K6Si2O7 [P21/c] was studied in r2SCAN, where its effective hole mass along a direction tilted 3° from the c axis equals 7.9 m0 and its b-axis hole mass mh,b equals 9.9 m0. CuMnInSe3 [#8] was studied in r²SCAN+rVV10, where its calculated band-gap energy equals 0.59 eV. Ag3VSe2S2 [#35] was studied in r²SCAN+rVV10, where its distance to the convex hull equals 102 meV atom⁻¹, its cohesive energy Ec equals 3.63 eV atom⁻¹ and its volumetric mass density equals 4.60 g cm⁻³. Within r²SCAN+rVV10 with HSE06 band edges, Nd on Na's site in KNaTe [Pnma] (remark: further charges may be stable) is found to have a non-4f unpaired-electron count for net charge +2 of 0.00, a non-4f unpaired-electron count for net charge +1 of 1 and a non-4f unpaired-electron count for net charge 0 of 2. Within r²SCAN+rVV10 with HSE06 band edges, Zr on Y's site in RbYS2 [R-3m] (in the growth that favours it most) (remark: further charges may be stable) is found to have a charge-state +1 formation energy (EF at the VB maximum) of -2.14 eV, a charge-state 0 formation energy (EF at the VB maximum) of 0.37 eV and a charge-state -1 formation energy (EF at the VB maximum) of 3.76 eV. TiGeTe6 [#12] was studied in r²SCAN+rVV10, where its distance to the convex hull equals 0.0 meV atom⁻¹, its cohesive energy Ec equals 3.34 eV atom⁻¹, its volumetric mass density equals 6.18 g cm⁻³ and its formation enthalpy with spin-orbit coupling equals -0.336 eV atom⁻¹. Measurements on TiGeTe6 (monoclinic) find a density of 6.39 g/cm³ (single crystal, 113 K, X-ray density). Within r²SCAN+rVV10, Y2Te3 [Fddd] (remark: without LO-TO splitting) is found to have a highest optical phonon frequency at Γ of 191 cm-1. FrLuMnSe3 [#63] was studied in r²SCAN + SOC, where its MCA constant equals 0.15 MJ/m³ and its magnetic anisotropy energy (MAE) equals 0.16 meV per magnetic atom. Within r²SCAN+rVV10, In5SnBi2 [#55] is found to have an optical reflectivity R at 450 nm of 82 %, an optical reflectivity R at 550 nm of 80 %, an optical reflectivity R at 633 nm of 81 % and an optical reflectivity R at 650 nm of 82 %. Within r²SCAN+U, MnHfV2O6 [P1] is found to have a CBM effective mass of 7.30 m0. Within r2SCAN, LaErO3 [Pnma] (at 300 K) is found to have a cutoff frequency for 50% of the phonon heat transport of 48 cm-1 and a cutoff frequency for 90% of the phonon heat transport of 262 cm-1. delafossite AgInO2 [R-3m] was studied in r2SCAN, where its highest lattice vibrational frequency equals 648 cm-1, its frequency of the uppermost LO branch as q → 0 equals 641 cm-1, its phonon band center equals 288 cm-1, its Debye temperature from the mean phonon frequency equals 552 K, its largest phonon band gap equals 49 cm-1 and its zero-point vibrational energy (ZPVE) equals 53.5 meV atom⁻¹. Within r2SCAN, Ag3Cu(100) [#129] (8.5 Å thick layer) is found to have an electronic DOS in a window of about ±0.2 eV centered on the Fermi energy of 0.348 states/eV per atom. YZr4O9(203) [#1] (Zr2O4-terminated, with YZrO3 beneath, from the bulk band edges) was studied in HSE06, where its conduction band minimum below the vacuum level equals 1.85 eV. UP2O8I [C2/m] was studied in r2SCAN, where its U-projected spin moment magnitude from a calculation with spin-orbit coupling equals 0.82 Bohr magnetons. Within r2SCAN, YbPtAl [#62] is found to have a worst-axis ρ0λ of 37.2 ×10⁻¹⁶ Ω m².